Computed values

Sc$_5$Te$_6$ in #12, temperature: 1200 by PET-MAD, by classical dynamics at 300 K => linear expansion coefficient α at room temperature from uMLIP molecular dynamics 16.6 10⁻⁶/K